First-principles data

O migration by the interstitial mechanism in GaAs (zinc-blende, charge 0) was studied in RPA+ on r2SCAN's orbitals, where its E_mig for diffusion in three dimensions equals 1.65 eV. Vacancy-assisted diffusion of substitutional Ga on Y sites in bixbyite Y₂O₃ (charge state -3) was studied in RPA+ on r2SCAN's orbitals (remark: this method missed its lab check), where its E_mig for diffusion in three dimensions equals 2.41 eV. Within r2SCAN, migration of the Cl interstitial in β-Ga₂O₃ (charge state +1) (remark: this method missed its lab check) is found to have a [0 1 0] migration barrier of 0.29 eV. Within HSE06, vacancy-assisted diffusion of substitutional N on S sites in bulk 2H-MoS₂ (charge state +1) (remark: In r2SCAN, at the highest saddle, a mostly empty level lies below the host's valence edge, so the defect may not quite hold this charge there) is found to have a 2D migration barrier in the (0 0 1) plane of 3.48 eV and a highest solute-jump saddle-point energy E_sp of 3.48 eV.